DFT results

1. Li2SiF6 (space group P321): r2SCAN, at 300 K with vibrations equilibrium volume at room temperature (r2SCAN + phonons) 10.01 A^3/atom